Computed values

Ga7N2P4As [R3m, no. 160] was studied in GGA-PBEsol, where its lowest optical phonon at the zone centre (negative if imaginary) equals 41.55 cm⁻¹.
lutetium pyrosilicate [P4_32_12, no. 96] was studied in r²SCAN, where its mean electron effective mass equals 0.50 m_e.
KHgSb [P6_3/mmc, no. 194] was studied in rVV10, where its formation energy equals -0.35 eV/atom.
C2H3AgN4 [C2/c, no. 15] was studied in r2SCAN+rVV10, where its electrons per atom (filled shells, H 1s) equals 0.6 and its band centre from the valence band top (filled shells, H 1s) equals -4.98 eV.